cubic TaCo<sub>4</sub>Cu intermetallic (#216), +4.5% (001) biaxial strain, out-of-plane dimension fixed by PBEsol => electronic density of states near the Fermi level (within about 0.2 eV) 1.443 states/eV per atom, spin polarization near E<sub>F</sub> -56.39 %, highest spin magnetic moment among all atomic sites 0.986 μ_B, MAE per atom (> 0 for easy axis) 0.015 meV atom⁻¹, E<sub>MCA</sub>/V (easy axis positive) 0.198 MJ/m³, orbital moment of the most magnetic element 0.076 μ_B
MnRu2PtNi4 (P4/mmm), on the lattice of MnCo2PtNi4 by r2SCAN (remark: doubtful) => electronic density of states near the Fermi level (within about 0.2 eV) 1.320 states/eV per atom, spin polarization near E<sub>F</sub> 28.21 %, highest spin magnetic moment among all atomic sites 3.360 μ_B
trigonal hafnium zirconium bismuth phosphide Hf<sub>3</sub>ZrBi<sub>2</sub>P<sub>2</sub> (#156) by SCAN+rVV10 => electronic density of states near the Fermi level (within about 0.2 eV) 0.235 states/eV per atom
tetragonal neptunium rhodium germanide NpRh<sub>2</sub>Ge<sub>2</sub> (#139), under biaxial strain of +0.5% in the (110) plane by r2SCAN => electronic density of states near the Fermi level (within about 0.2 eV) 0.561 states/eV per atom, spin polarization near E<sub>F</sub> 24.45 %, highest spin magnetic moment among all atomic sites 3.907 μ_B
cubic MnNi<sub>7</sub> intermetallic (#225) by OFR2 => electronic density of states near the Fermi level (within about 0.2 eV) 1.042 states/eV per atom, spin polarization near E<sub>F</sub> -62.30 %, highest spin magnetic moment among all atomic sites 3.349 μ_B
trigonal In<sub>2</sub>CuAu<sub>3</sub>Sn<sub>3</sub> intermetallic (#156) by vdW-DF-C09 (remark: doubtful) => electronic density of states near the Fermi level (within about 0.2 eV) 0.302 states/eV per atom
tetragonal Sc<sub>2</sub>RuPd intermetallic (#123) by r2SCAN => electronic density of states near the Fermi level (within about 0.2 eV) 0.275 states/eV per atom, Hill shear modulus 62.84 GPa, aggregate Young's modulus Y (VRH) 163.5 GPa, second-order elastic constant C<sub>11</sub> 248.1 GPa, second-order elastic constant C<sub>12</sub> 85.47 GPa, second-order elastic constant C<sub>13</sub> 83.09 GPa
MnPtCu2 (P4/mmm), at 7.5 GPa by PBEsol+SOC => electronic density of states near the Fermi level (within about 0.2 eV) 0.383 states/eV per atom, highest spin magnetic moment among all atomic sites 3.731 μ_B, maximum on-site orbital magnetic moment (absolute value) 0.041 μ_B